First-principles data

Within PET-MAD-S 1.6 (machine-learned potential), Sn2SSe [Pmn21] is found to have a volume of the unit cell of 214.1 Å³ and a number of atoms in the cell of 8.

Within r2SCAN+rVV10, cubic Rb₂SiF₆ [No. 225] is found to have a cell volume V (Z = 4) of 571.0 Å³.